DFT results

Compound  Symmetry  Method  Remark  Result
Bi2 Ca1 Ce1 O6  P-1  DFT-r2SCAN  -  volume of the unit cell 302.8 Å³; number of atoms in the cell 20
Ba2 Pb4 Pd1 Pt1  Amm2  DFT-PBEsol  -  unit cell volume 444.1 Å³; number of formula units Z 2; volume per atom 27.75 Å³
AlN  F-43m  CHGNet 0.3.0 (machine-learned potential)  -  volume of the conventional unit cell 85.14 Å³; number of atoms in the cell 8
ZrSnSi8C10  R3m  DFT-PBEsol  -  cell volume V (hexagonal axes) 683.0 Å³; number of atoms in the cell 60
MgFeF6  P-1  r2SCAN+U  -  volume of the unit cell 192.2 Å³; number of atoms in the cell 16; volume per atom 12.01 Å³
Zn3PI3  Pm  r2SCAN+rVV10  -  volume of the unit cell (7 atoms) 204.7 Å³
Bi1 Mn1 O6 Pa1  P312  r2SCAN+U  -  unit cell volume 119.4 Å³; number of formula units Z 1
As2 B5 N1 Sb2  R3m  MS1  -  cell volume V (hexagonal axes) 425.5 Å³; number of formula units Z 3
F6 Fr3 Y1  I4/m  DFT-PBEsol  -  unit cell volume 485.2 Å³; number of formula units Z 2
barite-type BaSeO4  -  DFT-HSE06  -  cell volume 386.6 Å³; number of formula units Z 4
Ba9 K2 O4 Sn3  Cmmm  r2SCAN+rVV10  -  cell volume 1119 Å³; number of formula units Z 2; volume per atom 31.08 Å³
KCuH3  P63/mmc  PET-OMat-S (machine-learned potential)  -  unit-cell volume (10 atoms) 130.4 Å³; volume per atom 13.04 Å³
ZrPd5Ga  P4/mmm  DFT-HSE06  -  cell volume V 112.5 Å³; number of formula units Z 1
La1 Zn4  Cmcm  DFT-r2SCAN  -  volume of the unit cell (20 atoms) 387.0 Å³
Ca1 I1 Te1 Tl1  R3m  SCAN+rVV10  -  cell volume (hexagonal axes, Z = 3) 449.7 Å³; volume per atom 37.47 Å³
C12 Cd1 Na1  P6/mmm  PET-OMAD-S (machine-learned potential)  -  volume of the conventional unit cell (14 atoms) 187.9 Å³
Bi2 Cd1 S4  C2/m  MACE-MPA-0 (machine-learned potential)  -  cell volume V (28 atoms) 714.5 Å³; volume per atom 25.52 Å³
Au4 Cu2 Li3  C2/m  PET-OMAD-S (machine-learned potential)  -  cell volume V (18 atoms) 258.6 Å³; volume per atom 14.37 Å³
Au1 Ba5 O1 P2  Cmc21  r2SCAN+rVV10  -  volume of the unit cell (36 atoms) 1103 Å³
Sc2O3  R-3c  DFT-PBEsol  -  volume of the conventional unit cell (hexagonal axes) 345.3 Å³; number of atoms in the cell 30
In2 Se1 Te1  P-6m2  PET-OMat-S+D3(BJ) (machine-learned potential)  -  volume of the unit cell 258.8 Å³; number of formula units Z 2
Ba4 Zn1  I4/m  DFT-PBEsol  -  volume of the conventional unit cell 461.7 Å³; number of formula units Z 2
ZnSc2S4 thiospinel  -  r2SCAN+rVV10  -  volume of the unit cell (56 atoms) 1143 Å³
As2 Te3  C2/m  PET-MAD-S 1.6+D3(BJ) (machine-learned potential)  -  unit cell volume (10 atoms) 283.3 Å³
K1 Mg1 P1  P4/nmm  PET-OMat-S (machine-learned potential)  -  cell volume V (Z = 2) 152.4 Å³
CaAgScCl6  P-31c  r2SCAN+rVV10  -  conventional cell volume 446.6 Å³; number of atoms in the cell 18; volume per atom 24.81 Å³
Cu3 Ga5 Sr2  Ibam  DFT-r2SCAN  -  unit cell volume 764.0 Å³; number of formula units Z 4
Ba1 Bi2 Hf1 O6  R3  DFT-r2SCAN  -  unit cell volume (hexagonal axes) 487.1 Å³; number of formula units Z 3
As2 Rh1 Ru1  Pmn21  DFT-r2SCAN  -  volume of the conventional unit cell (8 atoms) 123.3 Å³
antiperovskite Mn3AgN  Pm-3m  r2SCAN+rVV10  not the ground state  unit cell volume 64.55 Å³; number of formula units Z 1; volume per atom 12.91 Å³
Zr3FeSi3  C2/m  DFT-r2SCAN  -  unit cell volume (28 atoms) 467.3 Å³
SmFeB4  Pbam  DFT-r2SCAN  -  unit cell volume 240.2 Å³; number of atoms in the cell 24